DFT results

With HSE06 with spin–orbit coupling, we obtain for the CdSe/GaSb heterojunction (substrate: GaSb(110)) a hole barrier from the first layer into the second of -1.474 eV, a calculated first layer's gap of 1.389 eV and a calculated second layer's gap of 0.593 eV.
With a dielectric-dependent hybrid with spin–orbit coupling, we obtain for the LaGaO3/SrTiO3 heterojunction (substrate: SrTiO3(001)) a hole barrier from the first layer into the second of -0.323 eV, a calculated first layer's gap of 5.777 eV and a calculated second layer's gap of 3.447 eV.
With HSE06 with spin–orbit coupling, we obtain for the GaN/Ga0.625Al0.375N heterojunction (substrate: Ga0.625Al0.375N(10−10)) (remark: this method failed a lab check: barrier for holes) a hole barrier from the first layer into the second of 0.324 eV.
With a dielectric-dependent hybrid with spin–orbit coupling, we obtain for β-Al0.75Ga1.25O3/β-AlGaO3 on β-Al0.75Ga1.25O3(001) (remark: this method failed a lab check: barrier for holes) a hole barrier from the first layer into the second of 0.0629 eV.